Simulation summary

[PBEsol] Cl6NbRb (R-3): cell volume V (hexagonal axes) = 647.4 Å³, number of formula units Z = 3
[r2SCAN] SnF2 (tin(II) fluoride) (Fdd2): cell volume V = 447.8 Å³, number of atoms in the cell = 24